Within PET-OMat-S (machine-learned potential), Ga2AlZn6V3 (C2/m) is found to have a unit-cell volume (24 atoms) of 340.6 Å³.

Cs2Ga2Te3S (P1) was studied in DFT-PBE, where its unit-cell volume equals 332.0 Å³ and its number of atoms in the cell equals 8.

Within DFT-r2SCAN, AgPtNi5Ir (I212121) (remark: doubtful) is found to have a unit-cell volume of 402.8 Å³, a number of formula units Z of 4 and a volume per atom of 12.59 Å³.

CdPbSSe (R3m) was studied in DFT-PBEsol, where its unit-cell volume (hexagonal axes, 12 atoms) equals 286.6 Å³ and its volume per atom equals 23.88 Å³.

Ga2BiAs (P-4m2) was studied in r2SCAN+rVV10, where its unit-cell volume equals 107.0 Å³, its number of formula units Z equals 1 and its volume per atom equals 26.76 Å³.

Within r2SCAN+rVV10, AlSeCl7 (R3m) is found to have a unit-cell volume (hexagonal axes) of 808.9 Å³ and a number of atoms in the cell of 27.

Li2SiTe3 (Imm2) was studied in MACE-MPA-0 (machine-learned potential), where its unit-cell volume (12 atoms) equals 362.3 Å³.

Within DFT-PBEsol, rock-salt cadmium telluride (Fm-3m) is found to have a unit-cell volume of 214.4 Å³, a number of atoms in the cell of 8 and a volume per atom of 26.80 Å³.

Within MACE-MPA-0 (machine-learned potential), CaMnCr4Se8 (F-43m) is found to have a unit-cell volume of 1308 Å³ and a number of formula units Z of 4.

strontium orthogermanate (Sr2GeO4) (P21/c) was studied in DFT-HSE06, where its unit-cell volume (Z = 4) equals 419.4 Å³ and its volume per atom equals 14.98 Å³.

ordered Cd0.25Mg0.75Se (I-42m) was studied in DFT-PBEsol, where its unit-cell volume equals 426.1 Å³ and its number of atoms in the cell equals 16.

AcCa2PI4 (P3m1) was studied in HSEsol, where its unit-cell volume equals 307.0 Å³ and its number of atoms in the cell equals 8.

Within PET-OMat-S (machine-learned potential), 1T-nickel ditelluride is found to have a unit-cell volume (3 atoms) of 68.37 Å³.

CuNb5P3 (Amm2) was studied in DFT-r2SCAN, where its unit-cell volume (Z = 2) equals 271.4 Å³.

Within DFT-HSE06, C49 zirconium disilicide is found to have a unit-cell volume of 198.5 Å³, a number of formula units Z of 4 and a volume per atom of 16.55 Å³.

Within DFT (LDA), GaCu3 (Pm-3m) is found to have a unit-cell volume of 46.29 Å³ and a number of atoms in the cell of 4.

Within DFT-PBEsol, ordered Ba0.5Ca2.5GaO (I4/mmm) is found to have a unit-cell volume (20 atoms) of 452.7 Å³ and a volume per atom of 22.64 Å³.

Within DFT-PBEsol, Ni2Co5RuFe2 (Cm) is found to have a unit-cell volume of 215.8 Å³, a number of atoms in the cell of 20 and a volume per atom of 10.79 Å³.

AlPt2Y6 (Immm) was studied in DFT-r2SCAN, where its unit-cell volume equals 949.3 Å³ and its number of formula units Z equals 4.

V2Os3Al (P4/mmm) was studied in DFT-r2SCAN, where its unit-cell volume (Z = 1) equals 80.94 Å³ and its volume per atom equals 13.49 Å³.

Within r2SCAN+D3(BJ)-ATM, AuCu (Pm-3m) is found to have a unit-cell volume of 28.77 Å³ and a number of atoms in the cell of 2.

Within PET-MAD-S 1.6 (machine-learned potential), ordered Cd0.75Hg0.25Te (P-43m) is found to have a unit-cell volume of 282.3 Å³ and a number of atoms in the cell of 8.

Within GFN1-xTB (tight binding), Mo2ReW2S6Se4 (Cm) is found to have a unit-cell volume (30 atoms) of 533.2 Å³.

Within DFT-r2SCAN, BaCuSn (C2/m) is found to have a unit-cell volume (Z = 4) of 358.8 Å³.

Within r2SCAN+rVV10, Bi2PdLa (P21/m) is found to have a unit-cell volume of 217.0 Å³ and a number of atoms in the cell of 8.

Within DFT-r2SCAN, tantalum trialuminide (TaAl3) (Fm-3m) is found to have a unit-cell volume (Z = 4) of 257.5 Å³.

Within DFT-r2SCAN, Ga2Nd2SrO7 (P21/c) is found to have a unit-cell volume (48 atoms) of 743.5 Å³.

Within DFT-r2SCAN, silver aluminum sulfide (AgAlS2) (P-4m2) is found to have a unit-cell volume (4 atoms) of 84.76 Å³.

Sn2CuSb (R-3m) was studied in DFT (LDA), where its unit-cell volume (hexagonal axes) equals 272.8 Å³ and its number of formula units Z equals 3.

BaSi2Se5 (Fd-3m) was studied in r2SCAN+rVV10, where its unit-cell volume equals 3670 Å³ and its number of atoms in the cell equals 128.

Within DFT-PBEsol, Hg3ZnSe2Te2 (Amm2) is found to have a unit-cell volume of 478.1 Å³ and a number of formula units Z of 2.

Within DFT-PBEsol, LuTlS2 (R-3m) is found to have a unit-cell volume (hexagonal axes, Z = 3) of 287.7 Å³.